First-principles data

Q: What does r2SCAN+rVV10 give for BaHgSbF in P4/nmm, no. 129?
A: The volumetric mass density is 7.87 g/cm^3, the energy relative to the most stable decomposition products is 7 meV atom⁻¹, the cohesive energy per atom is 3.58 eV per atom and the N(E$_{F}$) is 0.14 per eV per atom.